WCo$_2$ (space group C2/m)
functional: r2SCAN
smallest first-neighbour distance of tungsten: 2.467 angstrom
maximum distance from W to its first-shell neighbors: 2.782 angstrom